DFT results

When I4/mmm Mn2Au(001) on P4/nmm WO3(001) is calculated with r2SCAN+rVV10, the shortest nearest-neighbor distance across the interface is 1.98 Å and the dipole potential step across the interface is -2.26 eV.
We ran MACE-MPA-0 (machine-learned potential) on Cs$_2$SiCl$_6$ (space group Fm$\bar{3}$m, #225) and found that its longitudinal sound velocity v$_l$ (polycrystalline) is 2.210 km/s, its transverse sound velocity v$_t$ of the polycrystalline aggregate is 1.282 km/s and its elastic-constant Debye temperature T$_D$ is 133.9 K.
When the (11$\bar{2}$0) facet of CdGaSbS (space group R3m, #160) (CdGaSbS-terminated, with CdGaSbS beneath) is calculated with r2SCAN+rVV10, the mean in-plane tensile surface stress is 0.3 N/m.
When CuTa4Te4Se4 (space group F-43m) is calculated with DFT (r2SCAN), the copper 3d density of states at the Fermi energy per eV per copper atom is 0.72, the tantalum 5d density of states at the Fermi energy per eV per tantalum atom is 0.84, the tellurium 5s density of states at the Fermi energy per eV per tellurium atom is 0.008, the tellurium 5p density of states at the Fermi energy per eV per tellurium atom is 0.80 and the selenium 4p density of states at the Fermi energy per eV per selenium atom is 0.099.
We ran hybrid DFT (HSE06) on SrLu2S4 (space group Pnma) and found that its theoretical E$_{gap}$ is 2.71 eV.
When SnCd$_3$Te$_4$ (space group I$\bar{4}$2m, #121) is calculated with DFT (PBEsol), the theoretical smallest direct gap is 1.445 eV.
We ran DFT (r2SCAN) on TaWRh$_4$Ni$_2$ (space group P1, #1) and found that its density ρ is 13.72 g/cc, its mean NN distance is 2.614 Å, its cell length a is 6.886 Å, its b-axis length is 6.887 Å and its lattice parameter c is 6.904 Å.
When LaTaN$_2$ (space group R$\bar{3}$m, #166) is calculated with DFT (r2SCAN), the volume per atom is 13.4 Å3/atom.
We ran DFT (r2SCAN) on In$_2$TiTa$_2$S$_6$ (space group C2/m, #12) and found that its interband part of Im ε(ω) at a photon energy of 0.5 eV is 33, its interband part of Im ε(ω) at a photon energy of 0.75 eV is 17, its interband part of Im ε(ω) at a photon energy of 1 eV is 9.3, its interband part of Im ε(ω) at a photon energy of 1.25 eV is 8.6, its interband part of Im ε(ω) at a photon energy of 1.5 eV is 8.3 and its interband part of Im ε(ω) at a photon energy of 2 eV is 8.1.
When Na4BiH (space group C2/m) is calculated with r2SCAN+rVV10, the effective hole mass along a direction tilted 2° from the c axis is 0.29 m0, the b-axis hole effective mass is 1.3 m0 and the hole effective mass at 2° from the normal to the bc plane is 10 m0.
When CaIn$_5$Ga (space group P4/mmm, #123) is calculated with DFT (r2SCAN), the N(E$_F$) is 0.40 per eV per atom.
When Tl$_3$Bi$_2$CrSe$_6$ (space group C2/m, #12) is calculated with r2SCAN+rVV10, the mean atoms-in-molecules (AIM) charge on Tl is 0.54 e, the mean atoms-in-molecules (AIM) charge on Bi is 1.13 e, the mean atoms-in-molecules (AIM) charge on Cr is 1.28 e and the mean atoms-in-molecules (AIM) charge on Se is -0.86 e.
When MgZn2In (space group Amm2) is calculated with DFT (r2SCAN), the free-carrier plasma frequency is 8.07 eV, the v$_F$,rms is 13.1 ×10⁵ m/s, the product of electrical resistivity ρ and carrier mean free path λ is 10.3 ×10⁻¹⁶ Ω m², the lowest plasma frequency ω$_p$ is 6.53 eV, the max. plasma freq. is 9.30 eV and the product of resistivity and electron mean free path along the most favourable axis is 8.18 ×10⁻¹⁶ Ω m².
When YbBi$_2$S$_4$ (space group Pnma, #62) is calculated with r2SCAN shifted to the HSE06 gap, the theoretical absorption onset relative to the band gap is 0.08 eV, the absorption threshold for vertical transitions at α = 10 μm⁻¹ is 1.26 eV, the direct optical absorption coefficient α at λ = 589 nm is 18 per μm and the η$_{max}$ of an ideal 0.5 μm thick solar cell (direct transitions only) is 30.6 %.
We ran r2SCAN+rVV10 on ordered AgTe$_{0.5}$SeS$_{0.5}$ (space group Cc, #9) and found that its stiffness matrix element C$_{44}$ is 8.0 GPa, its stiffness matrix element C$_{55}$ is 13.0 GPa, its stiffness matrix element C$_{66}$ is 10.1 GPa, its stiffness matrix element C$_{15}$ is 3.3 GPa, its stiffness matrix element C$_{25}$ is 10.0 GPa and its stiffness matrix element C$_{35}$ is 7.2 GPa.
When Cm$_2$Ni$_2$Cu (space group Immm, #71) is calculated with DFT (r2SCAN), the absolute value of eQV_zz/h at the copper nucleus is 30.3 MHz and the highest zero-field quadrupole resonance frequency of the Cu nuclei is 17.3 MHz.
When Ba$_2$NiPtO$_6$ (space group Fm$\bar{3}$m, #225) is calculated with r2SCAN+U, the Ba-site V$_{zz}$ is 0.00 ×10²¹ V/m², the Ni-site V$_{zz}$ is 0.00 ×10²¹ V/m², the Pt-site V$_{zz}$ is 0.00 ×10²¹ V/m², the O-site V$_{zz}$ is 13.1 ×10²¹ V/m², the EFG asymmetry parameter η at the O site is 0.00 and the absolute value of eQV_zz/h at the oxygen nucleus is 8.13 MHz.
We ran r2SCAN+rVV10 shifted to the HSE06 gap on BaPuBr6 (space group R-3) and found that its theoretical absorption onset relative to the band gap is 0.01 eV, its absorption threshold for vertical transitions at α = 10 μm⁻¹ is 2.67 eV, its direct optical absorption coefficient α at λ = 589 nm is 0.00 per μm and its η$_{max}$ of an ideal 0.5 μm thick solar cell (direct transitions only) is 19.0 %.
We ran DFT (r2SCAN) on Zr$_2$NbMn$_9$ (space group R$\bar{3}$m, #166) (remark: metallic, and in good metals electrons carry most of the heat) and found that its ratio of bulk to shear moduli (K/G) is 1.23, its longitudinal sound velocity is 5.05 km/s, its transverse sound velocity is 3.15 km/s, its average acoustic velocity is 3.47 km/s, its Debye characteristic temperature is 414 K and its minimum lattice contribution to the thermal conductivity is 1.0 W/m-K.
When La$_2$Bi$_2$Ti$_3$O$_{12}$ (space group Fmm2, #42) is calculated with DFT (r2SCAN), the shear modulus μ is 67.3 GPa, the Young's modulus is 165 GPa, the Poisson's coefficient ν is 0.22, the density ρ is 7.01 g/cc, the hydrostatic bulk modulus is 96.7 GPa and the universal anisotropic index is 0.47.
We ran hybrid DFT (HSE06) on C$_{16}$H$_{36}$N$_4$NiO$_4$P$_2$S$_4$ (space group P$\bar{1}$, #2) and found that its theoretical minimum direct energy gap is 3.41 eV and its theoretical E$_{gap}$ with SO coupling is 3.37 eV.
When CsKPdBr$_4$ (space group Pmmm, #47) is calculated with r2SCAN+rVV10, the E$_{hull}$ is 26 meV per atom, the cohesive energy per atom is 3.06 eV/atom and the density ρ is 3.86 g/cc.
We ran rev-vdW-DF2 on AsSeCl (space group R3m, #160) and found that its lowest optical-branch frequency at the BZ center (negative for an imaginary mode) is 109.8 cm⁻¹, its isotropic average of the lattice thermal conductivity tensor at 300 K is 3.704 W/m-K, its lattice thermal conductivity perpendicular to the c axis at 300 K is 4.980 W/m-K, its κ$_L$,c(300 K) is 1.152 W/m-K and its Tr(κ$_L$)/3 at 300 K with zero isotopic mass variance is 3.738 W/m-K.
When C28H22Br4O4 (space group P-1) is calculated with r2SCAN+rVV10 shifted to the HSE06 gap, the static index of refraction (electronic only) is 2.33, the optical dielectric constant is 5.42, the optical birefringence (λ → ∞) is 1.045, the Δn(589 nm) is 0.973, the absorption threshold for vertical transitions at α = 1 μm⁻¹ is 1.36 eV and the theoretical absorption onset relative to the band gap is 0.03 eV.